Simulation summary

Q: What does r²SCAN give for KRaY(BO3)2 [R3m]?
A: The m*_DOS (electrons) is 0.47 m_0, the effective density of states in the conduction band at room temperature is 8.2e+18 per cm³, the gap to the next-higher conduction band is 0.92 eV, the effective hole mass is 1.8 m_0, the valence-band density-of-states effective mass is 3.1 m_0 and the effective DOS N_v (T = 300 K) is 1.3e+20 per cm³.

Task: estimate the r2SCAN+rVV10 result for Rb2NbSBr5 [I4mm].
Answer: m*_DOS (electrons) 3.0 m_0, effective density of states in the conduction band at room temperature 1.3e+20 per cm³, gap to the next-higher conduction band 0.68 eV, effective hole mass 1.5 m_0, valence-band density-of-states effective mass 3.9 m_0 and effective DOS N_v (T = 300 K) 1.9e+20 per cm³